DFT results

r²SCAN with HSE06 band edges gives a Li(Mg) center in triclinic magnesium pyroborate (site 2i at 0.27 0.63 0.9, in the growth that favours it most) (remark: further charges may be stable) a formation energy with Fermi level at valence band top (charge 0) of 1.48 eV and a formation energy with Fermi level at valence band top (charge -1) of 3.38 eV. r²SCAN with HSE06 band edges predicts that a V(F) center in cotunnite-type barium fluoride (site 4c at 0.47 0.25 0.83, in the growth that favours it most) has a formation energy with Fermi level at valence band top (charge +1) of -6.33 eV, a formation energy with Fermi level at valence band top (charge 0) of 0.42 eV and a formation energy with Fermi level at valence band top (charge -1) of 8.56 eV. r²SCAN with HSE06 band edges predicts that Dy vacancy in Dy2O3 (Ia-3) (site 8a at 0 0 0, in the growth that favours it most) has a formation energy with Fermi level at valence band top (charge +1) of 5.72 eV, a formation energy with Fermi level at valence band top (charge 0) of 6.74 eV, a formation energy with Fermi level at valence band top (charge -2) of 8.94 eV and a formation energy with Fermi level at valence band top (charge -3) of 10.88 eV. r²SCAN with HSE06 band edges predicts that a W(Sb) center in orthorhombic Cu₃SbS₄ (Pmn2₁) (in the growth that favours it most) (remark: further charges may be stable) has a formation energy with Fermi level at valence band top (charge -1) of 1.56 eV.